GaAlAsP [R3m], holes
functional: r2SCAN + spin-orbit coupling
largest ratio of power factor to scattering time at 300 K: 12 ×10¹⁰ W/(m K² s)
largest ratio of power factor to scattering time at 600 K: 39 ×10¹⁰ W/(m K² s)
largest ratio of power factor to scattering time at 900 K: 72 ×10¹⁰ W/(m K² s)

Rh₃Ni₂ [C2/m, No. 12]
functional: r2SCAN meta-GGA
total magnetic moment per atom: 0.7 μ_B/atom